Simulation summary

With r²SCAN+U, we obtain for SrLa3ZnNiO8 (space group Cm) a unit cell volume of 374.6 Å³ and a number of atoms in the cell of 28.

Calculations on BeAg2SnTe3S (space group P1) with HSE06 yield a cell volume of 222.4 Å³ and a number of atoms in the cell of 8.

With r²SCAN+rVV10, we obtain for Cs3AuIBr (space group P21/m) a cell volume V (12 atoms) of 608.2 Å³.

Calculations on Ta5Au (space group Cmmm) with HSE06 yield a conventional cell volume (Z = 2) of 213.2 Å³.

Calculations on RuWO4 (space group P-421m) with r²SCAN+U yield a unit cell volume (12 atoms) of 130.2 Å³.

Calculations on UHfTa2C4 (space group P63/mmc) with r2SCAN yield a unit-cell volume of 201.0 Å³, a number of atoms in the cell of 16 and a volume per atom of 12.56 Å³.

With PBEsol, we obtain for alpha-TeO2 (space group P41212) a unit cell volume (Z = 4) of 172.6 Å³.

With PBEsol, we obtain for CdHgS2 (space group P3m1) a unit cell volume of 100.7 Å³ and a number of formula units Z of 1.

Calculations on La2Co2PdP4 (space group P-4m2) with r2SCAN yield a unit-cell volume (9 atoms) of 156.9 Å³.

With r²SCAN+U, we obtain for YNi3Co4O12 (space group Im-3) a volume of the conventional unit cell of 359.6 Å³ and a number of atoms in the cell of 40.

Calculations on FeNiSe4 (space group P21/c) with PET-OMat-S (machine-learned potential) yield a conventional cell volume (Z = 2) of 201.9 Å³.

With HSE06, we obtain for BaMg2Te3 (space group Immm) a unit cell volume of 397.0 Å³, a number of atoms in the cell of 12 and a volume per atom of 33.08 Å³.

Calculations on TiCo4Cu3 (space group I4/mmm) with SOGGA yield a cell volume of 178.4 Å³ and a number of atoms in the cell of 16.

With r2SCAN, we obtain for Pd2AuTl (space group Pm-3m) a cell volume of 278.9 Å³, a number of atoms in the cell of 16 and a volume per atom of 17.43 Å³.

Calculations on BaSeO3 (space group P21/m) with r2SCAN yield a volume of the unit cell (Z = 2) of 174.6 Å³.

With RPBE, we obtain for Gd(NO3)(OH)2 (space group P21) (remark: it relaxed far from the starting structure) a cell volume V (Z = 2) of 212.9 Å³.

Calculations on Co7Ni5 (space group Pmm2) with EAM (force field) yield a unit-cell volume of 132.6 Å³, a number of atoms in the cell of 12 and a volume per atom of 11.05 Å³.

Calculations on NbMo2 (space group P-3m1) with r2SCAN yield a unit cell volume of 49.00 Å³ and a number of atoms in the cell of 3.

Calculations on MgOsO4 (space group Pnc2) with HSE06 yield a unit cell volume of 128.2 Å³, a number of atoms in the cell of 12 and a volume per atom of 10.68 Å³.

Calculations on CdZn5STe2Se3 (space group Cm) with r2SCAN yield a unit cell volume (24 atoms) of 599.8 Å³.

Calculations on Ca2Au4Zn3Ga (space group P-4m2) with r2SCAN yield a unit cell volume (Z = 1) of 200.3 Å³.

With Stillinger-Weber (force field), we obtain for CdZn4Se5 (space group I-4m2) a unit cell volume of 474.1 Å³ and a number of atoms in the cell of 20.

Calculations on BaCdPt2Al (space group I-4m2) with HSEsol yield a cell volume of 218.3 Å³ and a number of formula units Z of 2.

With r²SCAN+rVV10, we obtain for antiperovskite Ba3SnO (space group Pm-3m) a cell volume of 161.0 Å³ and a number of formula units Z of 1.